Computed values

When monoclinic Cs2CoO3 (C2, monoclinic) is calculated with r2SCAN+U, the formation energy from the elements is -1.3 eV/atom.
We ran DFT (r2SCAN) on tetragonal CaNbN2 (P4/nmm, tetragonal) and found that its mean atomic volume is 15 Å³ per atom.
We ran DFT (r2SCAN) on monoclinic PtRh2O4 (Pm, monoclinic) (remark: the magnetic order is undecided) and found that its net magnetic moment μ is 0.1 μ_B/atom.
When hexagonal Zr5Si3P (P6_3/mcm, hexagonal) is calculated with DFT (r2SCAN), the density is 5.76 g/cc, the cohesive energy E_c is 6.12 eV/atom and the electronic density of states at the Fermi level N(E_F) is 0.385 per eV per atom.